Simulation summary

## CaY2O4 (space group Cmcm)
DFT-r2SCAN results
mean Bader effective charge QB of Ca: 1.58 e
mean Bader effective charge QB of Y: 2.17 e
mean Bader effective charge QB of O: -1.48 e

## Mg15Zr (space group P-6m2)
DFT-r2SCAN results
ρλ figure of merit along the worst transport axis: 27.1 ×10⁻¹⁶ Ω m²

## Sr2ZnPAs (space group Cmc21), (100) surface, 6.3 Å film
DFT-HSE06 results
VBM depth below vacuum: 3.8 eV

## ScRu2Ga (space group Fm-3m)
DFT-r2SCAN results
magnetic moment per atom: 0.0 μ_B/atom

## C7H10CoN2O11 (space group P-1)
r2SCAN+U+rVV10 results
bulk modulus B0: 26 GPa

## SrMg2Bi2 (space group P-3m1), Bi-site C (C_Bi)
DFT-HSE06 results
(0/-1) acceptor level above the valence band: 0.02 eV
(0/-1) acceptor level below the conduction band: 1.10 eV

## NbNi2B2 (space group I4/mmm)
DFT-r2SCAN results
magnetic moment per atom: 0.0 μ_B/atom

## Sr4Ru3O12 (space group Pmn21)
DFT-r2SCAN results
magnetic moment per atom: 0.1 μ_B/atom

## KNa2TlCl6 (space group R3)
r2SCAN+rVV10 shifted to the HSE06 gap results
refractive index extrapolated to infinite wavelength: 1.73
ion-clamped dielectric constant: 3.00
n at 589 nm: 1.78
Δn (long-wavelength limit): 0.000
birefringence Δn at 589 nm: 0.001
V-number: 20

## NbAl (space group Cmmm)
r2SCAN+rVV10 results
volume: 17 Å³ per atom

## LaZr2F11 (space group Ibam)
DFT-r2SCAN results
G-modulus: 44.0 GPa
Young's modulus of elasticity: 113 GPa
lateral contraction ratio ν: 0.28
volumetric mass density: 3.99 g cm⁻³
bulk modulus −V(∂P/∂V): 80.5 GPa
universal anisotropy index (5G_V/GR + KV/KR − 6): 0.64

## SrLaGa3O7 (space group Cmm2)
DFT-r2SCAN results
bulk modulus B0: 108 GPa

## MnSc2S4 (space group C2/m)
DFT-r2SCAN results
√⟨u²⟩ per Cartesian component for Mn at 0 K: 0.052 Å
√⟨u²⟩ per Cartesian component for Sc at 0 K: 0.046 Å
√⟨u²⟩ per Cartesian component for S at 0 K: 0.050 Å

## Cd5O4(OH)2 (space group P-3m1)
r2SCAN+rVV10 results
average electron effective mass: 0.22 m0

## Ti2HgO (space group P-3m1)
DFT-r2SCAN results
G-modulus: 55 GPa
Young's modulus of elasticity: 147 GPa

## Ca2MgAg (space group Amm2)
DFT-r2SCAN results
DOS(EF): 0.70 per eV per atom

## Cs3UI6 (space group P42/m)
r2SCAN+U results
convex hull distance ΔE_hull: 0.0 meV/atom
volumetric mass density: 4.61 g cm⁻³

## SmB5C (space group P4mm), (001) biaxial strain, ε = -0.5%
SevenNet-l3i5 (machine-learned potential) results
volume: 10 Å³ per atom

## GeSi2 (space group I41/amd), +2% uniaxial strain parallel to [100]
DFT-PBEsol results
softest optical mode frequency at q = 0 (negative if unstable): 96.42 cm^-1
isotropic average of the lattice thermal conductivity tensor at 300 K: 54.46 W/mK
300 K lattice thermal conductivity (LTC) transverse to the c axis: 62.15 W/mK
κl,avg (300 K, no isotope scattering): 62.42 W/mK

## Zn4Sn2SeS3Cl8 (space group Pm)
r2SCAN+rVV10 results
volume: 24 Å³ per atom

## Zn2Ti3O8 (space group C2/m)
DFT-r2SCAN results
pressure coefficient of the band gap dE_g/dP: 3.4 meV/GPa
calculated dE_g/d ln V: -0.51 eV
calculated change in the smallest direct energy gap per unit volumetric strain: 0.22 eV
bulk modulus −V(∂P/∂V): 150 GPa

## In0.3125Al0.4375Ga0.25P–GaAs heterointerface on a (001) GaAs substrate
HSE06+SOC results
barrier height for electrons going from the first layer to the second layer: -0.076 eV
barrier height for holes going from the first layer to the second layer: -0.678 eV
calculated Eg(first layer): 2.058 eV
calculated Eg(second layer): 1.304 eV

## LiLaMo2O8 (space group I-4)
DFT-r2SCAN results
convex hull distance ΔE_hull: 14 meV/atom
cohesive energy: 5.89 eV/atom
volumetric mass density: 4.81 g cm⁻³

## Ca3Ta2O8 (space group C2/c)
DFT-r2SCAN results
convex hull distance ΔE_hull: 58 meV/atom
cohesive energy: 6.73 eV/atom
volumetric mass density: 5.55 g cm⁻³
E_form (SOC): -3.277 eV/atom

## In2GeTe4 (space group I-42m)
HSE06+SOC results
intrinsic conductivity normalised by the relaxation time τ at 300 K: 0.0098 ×10¹⁸ per Ω m s
intrinsic conductivity normalised by the relaxation time τ at 600 K: 0.49 ×10¹⁸ per Ω m s
intrinsic conductivity normalised by the relaxation time τ at 900 K: 2.3 ×10¹⁸ per Ω m s

## AuAlTe2 (space group Pccm)
HSE06+SOC results
Sa (undoped, 900 K): 60 μV/K
undoped thermopower at 900 K with ∇T along b: -514 μV/K
undoped thermopower at 900 K with ∇T along c: -28 μV/K

## Mo3Pd2N (space group P4132)
DFT-r2SCAN results
DOS(EF): 0.27 per eV per atom

## CdO (space group P3m1)
r2SCAN+D3(BJ)-ATM results
remark: doubtful: the gap is so narrow that the bands may be crossed or inverted
calculated band gap: 0.1 eV
experimental value: CdO (Fm-3m): optical gap = 2.3 eV (direct)

## PdCuZn3 (space group Pnma)
DFT-r2SCAN results
plasma energy: 7.32 eV
rms band velocity at the Fermi level: 10.0 ×10⁵ m/s
electrical resistivity times electron MFP: 9.63 ×10⁻¹⁶ Ω m²
minimum plasma frequency: 6.99 eV
largest principal plasma frequency: 7.61 eV
product of bulk resistivity and mean free path (ρ0λ) along the optimal axis: 8.78 ×10⁻¹⁶ Ω m²

## Fe2CoPt (space group P4/mmm)
DFT-r2SCAN results
unscreened Drude ħω_p: 4.06 eV
minimum Drude plasma frequency over polarization directions: 2.23 eV
lowest-energy plasmon: 20.98 eV
−Re(ε)/Im(ε) at a wavelength of 633 nm: 0.14
solar-weighted absorptance of an optically thick sample: 35 %
daylight transmittance of a 10 nm film: 14 %

## Sr2IrPd3Sn4 (space group P-4m2), (100) face, SrPd2Sn2-terminated, with SrIrPdSn2 beneath and, on the other side, SrIrPdSn2-terminated, with SrPd2Sn2 beneath
DFT-r2SCAN results
mean specific surface energy: 0.88 J/m^2
mean tensile surface stress τ (in-plane average): 1.2 N/m

## glassy Al0.63Si0.31Ca0.06O0.666N0.64
r2SCAN with HSE06's shift results
remark: a learned potential made the glass
calculated optical band gap Eg from the Tauc plot: 4.733 eV
refractive index n at λ = 633 nm: 1.843